DFT results

r2SCAN+rVV10 shifted to the HSE06 gap run on Bi4In2S9 (space group P-3c1) finished: RI at 589 nm (polarization ⊥ c) = 3.95, refractive index for 589 nm light polarised parallel to the c-axis = 3.96
GGA-PBEsol run on CaPd2PSi (space group I4mm) finished: cell volume per atom = 16.6 Å3/atom
rev-vdW-DF2 run on ZrVSnSe6 (space group P3m1) finished: mean density of states in a window of roughly ±0.2 eV centred on E_F = 0.378 states/eV per atom, near-E_F spin polarization = 63.38 %, maximum local spin moment = 1.327 μ_B
PBEsol+D3(BJ) run on Ba3Pb5O8 (space group I4mm) finished: electron effective mass m* = 1.16 m₀
HISS run on MgY2ScO (space group P4/mmm) (remark: doubtful: it relaxed to a cell whose proportions differ from the given one's by over 8%) finished: theoretical VBM–CBM gap = 0.00 eV
r2SCAN+rVV10 run on Rb3HgNp3S8 (space group C2/m) finished: density of electronic states at ε_F = 0.30 per eV per atom
HSE run on Rb3AsO4 (space group Pnma), (010) face, terminated by Rb over O, from the bulk band edges finished: CBM depth below vacuum = -0.13 eV
r²SCAN run on LaAuAl4Ge2 (space group R-3m) finished: theoretical VBM–CBM gap = 0.00 eV
r2SCAN with HSE06 band edges run on Bi2MgO5 (space group Pbca), hydrogen interstitial defect (H_i), in equilibrium with the phases into which the crystal would decompose (remark: further charges may be stable) finished: formation energy at the VBM for charge state +1 = -0.94 eV, formation energy at the VBM for charge state -1 = 2.52 eV
r²SCAN run on TaNbSn4 (space group I4/mcm) finished: DOS at E_F with SOC = 0.43 per eV per atom
r2SCAN+U run on Ag5Mn2Cl12 (space group C2/m) finished: electric field gradient V_zz at Mn = 2.75 ×10²¹ V/m², manganese electric field gradient (EFG) asymmetry parameter = 0.06, modulus of the manganese nuclear quadrupole coupling e²Qq/h = 22.0 MHz, maximum manganese nuclear quadrupole resonance (NQR) frequency = 6.59 MHz
r²SCAN run on YCuGa (space group P-6m2) finished: shortest Cu–Ga bond length = 2.49 Å, shortest Y–Ga bond length = 3.06 Å
r2SCAN+rVV10 run on CrAsSe3 (space group C2/m) finished: shear modulus G = 13 GPa, Young's modulus of elasticity = 34 GPa
GGA-PBEsol run on RhNi7 (space group Fm-3m), -0.8% biaxial strain in the (001) plane finished: mean density of states in a window of roughly ±0.2 eV centred on E_F = 1.683 states/eV per atom, near-E_F spin polarization = -61.88 %, maximum local spin moment = 0.764 μ_B, magnetocrystalline anisotropy K per atom (K > 0 for an easy axis) = -0.008 meV per atom, magnetocrystalline anisotropy energy density (positive for an easy axis) = -0.123 MJ/m³, orbital contribution to the magnetic moment of the most magnetic element = 0.047 μ_B
r2SCAN+rVV10 run on copper(100) (Fm-3m) on top of RbO(011) (Immm) (remark: this method failed a lab check: work of separation) finished: work of separation = 0.470 J m⁻²
r²SCAN run on TaPd2Pt (space group I-4m2) finished: elastic stiffness C11 = 335 GPa, elastic stiffness C12 = 217 GPa, elastic stiffness C13 = 197 GPa, elastic stiffness C33 = 370 GPa, elastic stiffness C44 = 134 GPa, elastic stiffness C66 = 138 GPa